{"compound": "ordered RbBr0.5Cl0.5", "space_group": "R-3m", "method": "r2SCAN+SOC", "valence split off energy [eV]": 0.41, "valence spin splitting [meV]": 0.00, "valence spin splitting coefficient α [eV Å]": 0.00, "conduction spin splitting [meV]": 0.00, "conduction spin splitting coefficient α [eV Å]": 0.00}
{"compound": "Ag2In2Te3S", "space_group": "C2", "method": "r2SCAN+SOC", "valence split off energy [eV]": 0.48, "valence spin splitting [meV]": 9, "valence spin splitting coefficient α [eV Å]": 0.52, "conduction spin splitting [meV]": 8, "conduction spin splitting coefficient α [eV Å]": 0.74}